Within r²SCAN, La$_{12}$Co$_5$Ga in #12 is found to have a N_5d(E$_F$) of La in states/(eV·La atom) of 0.62, a N_4f(E$_F$) of La in states/(eV·La atom) of 0.070, a N_3d(E$_F$) of Co in states/(eV·Co atom) of 0.41, a N_4s(E$_F$) of Ga in states/(eV·Ga atom) of 0.026 and a N_4p(E$_F$) of Ga in states/(eV·Ga atom) of 0.59. Within r²SCAN, Sc$_3$Au$_5$ in #123 is found to have a N_3d(E$_F$) of Sc in states/(eV·Sc atom) of 0.65 and a N_5d(E$_F$) of Au in states/(eV·Au atom) of 0.050. MoAl in #227 was studied in r²SCAN, where its N_4d(E$_F$) of Mo in states/(eV·Mo atom) equals 0.34 and its N_3p(E$_F$) of Al in states/(eV·Al atom) equals 0.093. AgSn$_2$GeTe$_4$ in #10 was studied in r2SCAN+rVV10, where its N_5p(E$_F$) of Te in states/(eV·Te atom) equals 0.28. Mg$_2$NiIr$_3$Ge$_4$ in #115 was studied in r²SCAN, where its N_3d(E$_F$) of Ni in states/(eV·Ni atom) equals 0.38, its N_5d(E$_F$) of Ir in states/(eV·Ir atom) equals 0.48, its N_4s(E$_F$) of Ge in states/(eV·Ge atom) equals 0.048 and its N_4p(E$_F$) of Ge in states/(eV·Ge atom) equals 0.37. Within r²SCAN, La$_3$InO$_3$ in #12 is found to have a N_5d(E$_F$) of La in states/(eV·La atom) of 0.14, a N_4f(E$_F$) of La in states/(eV·La atom) of 0.031, a N_5s(E$_F$) of In in states/(eV·In atom) of 0.013, a N_5p(E$_F$) of In in states/(eV·In atom) of 0.47 and a N_2p(E$_F$) of O in states/(eV·O atom) of 0.024. SrAgGa in #62 was studied in r²SCAN, where its N_4d(E$_F$) of Sr in states/(eV·Sr atom) equals 0.43, its N_4d(E$_F$) of Ag in states/(eV·Ag atom) equals 0.059, its N_4s(E$_F$) of Ga in states/(eV·Ga atom) equals 0.044 and its N_4p(E$_F$) of Ga in states/(eV·Ga atom) equals 0.81. Within r²SCAN, Ca$_3$Mg$_4$Ag$_4$ in #71 is found to have a N_3d(E$_F$) of Ca in states/(eV·Ca atom) of 0.57 and a N_4d(E$_F$) of Ag in states/(eV·Ag atom) of 0.027.